Calculated properties

ZrO2 (C2/m, No. 12) by DFT (r2SCAN) -> effective mass of electrons 1.50 m0
BaSr2As2 (P-3m1, No. 164) by DFT (PBEsol) -> effective mass of electrons 0.63 m0